First-principles data

crystal; symmetry; functional; result
cubic ZrRhCuSn; F-43m, #216; r²SCAN; "E_hull 58 meV per atom; atomization energy per atom 5.14 eV/atom; Fermi-level density of states 0.21 per eV per atom; band-structure Sommerfeld coefficient γ_band 1.96 mJ/(mol K²); theoretical density 9.34 g/cm3; heat of formation with spin-orbit effects included -0.568 eV/atom"
orthorhombic NbV4Mo3; Pmmm, #47; r²SCAN; "E_hull 42 meV per atom; atomization energy per atom 5.33 eV/atom; Fermi-level density of states 1.02 per eV per atom; band-structure Sommerfeld coefficient γ_band 19.28 mJ/(mol K²); theoretical density 8.30 g/cm3"
hexagonal Ca5Mg19Si12; P-62m, #189; r²SCAN; "E_hull 39 meV per atom; atomization energy per atom 3.04 eV/atom; Fermi-level density of states 0.09 per eV per atom; band-structure Sommerfeld coefficient γ_band 7.9 mJ/(mol K²); theoretical density 2.16 g/cm3"
Ni4InSn2Sb; Pmm2; PBEsol+DMFT; Sommerfeld constant 12.408 mJ/(mol K²)
trigonal TlAs2O6; P-31m, #162; r²SCAN; "constant-volume heat capacity at 50 K 28.8 J/(mol K); constant-volume heat capacity at 100 K 60.3 J/(mol K); constant-volume heat capacity at 200 K 119.7 J/(mol K); constant-volume heat capacity at 298 K 158.4 J/(mol K); constant-volume heat capacity at 600 K 203.4 J/(mol K); constant-volume heat capacity at 1000 K 216.0 J/(mol K)"
ZrTaRu2; P4/mmm; r²SCAN; "E_hull 45 meV per atom; atomization energy per atom 7.09 eV/atom; Fermi-level density of states 0.64 per eV per atom; band-structure Sommerfeld coefficient γ_band 6.04 mJ/(mol K²); theoretical density 11.91 g/cm3; heat of formation with spin-orbit effects included -0.534 eV/atom"
monoclinic Ba2Pt6ZnGe; C2/m, #12; r²SCAN; "E_hull 63 meV per atom; atomization energy per atom 5.06 eV/atom; Fermi-level density of states 0.22 per eV per atom; band-structure Sommerfeld coefficient γ_band 5.2 mJ/(mol K²); theoretical density 12.02 g/cm3; heat of formation with spin-orbit effects included -0.662 eV/atom"
monoclinic WVTe4; Cm, #8; PBEsol+DMFT; Sommerfeld constant 7.350 mJ/(mol K²)